Computed values

Crystal	Symmetry	Theory	Remark	Net magnetic moment per formula unit [μB]
AuZn3	P63/mmc, no. 194	r2SCAN	-	0.00
Sc2Co2Pd2CdIn	P4mm	r2SCAN	-	0.00
Cs2Na2TiTe4	C222	r2SCAN+rVV10	-	0.00
Mo3ReS7Se	P3m1, no. 156	HSE06+D3(BJ)	another spin order may be lower	0.88
AlFeNa2O4	Pc, no. 7	r2SCAN+U	-	0.00
KBiO3 (potassium bismuthate)	Pn-3, no. 201	HSE06	-	0.00
CsO8Pa3	Cmcm, no. 63	r2SCAN+rVV10	-	0.00
Mg7Mn3V3O13	R3	r2SCAN	-	0.00
EuZrI6	C2/c	r2SCAN+rVV10	-	7.00
FeCrO3	R3c	r2SCAN+U	-	0.00
Ag3PSe4	P-43m, no. 215	HSE06	-	0.00
VO2 (vanadium dioxide)	Pbca, no. 61	r2SCAN	-	1.00
CMn2Tc	Pnma, no. 62	r2SCAN	-	0.00
Li2Mg2O13Si5	P-1, no. 2	r2SCAN	-	0.00
Zn3(PO4)2 (zinc orthophosphate)	Aea2, no. 41	r2SCAN	-	0.00
perovskite sodium iron trifluoride	-	r2SCAN	other calculations of this phase find no net moment	4.0
CuO3V	C2/c, no. 15	PBE	-	0.00
SrThI6	P-31c	r2SCAN+rVV10	-	0.00
NbCo2	P63/mmc	r2SCAN	-	2.77
BeO3Zn2	Cmc21, no. 36	PBE	-	0.00
Cu2LuO4	I41/a, no. 88	r2SCAN	other calculations of this phase find no net moment	1.00
GaInN2	I-42d, no. 122	r2SCAN	-	0.00
BH2O4Y	Fdd2, no. 43	r2SCAN+rVV10	-	0.00
CoFe2	Cmmm, no. 65	r2SCAN	-	7.24
Ir3Nd2Pt	R-3m, no. 166	MS-B86bl	another spin order may be lower	6.51
Cu3MnTi8	P4/mmm, no. 123	r2SCAN	-	3.03
Al2O6TiY	P4/mmm, no. 123	BLYP	another spin order may be lower	1.0
Si5Ti11	I422, no. 97	r2SCAN	-	0.00
Co6LuTi4Zr	I4/mmm, no. 139	PBEsol	-	0.02
infinite-layer barium cuprate	-	r2SCAN	-	0.00
MoO2Sc	C2/c, no. 15	r2SCAN+U	-	0.00
CdCr2S3Se	Imm2, no. 44	r2SCAN	-	6.00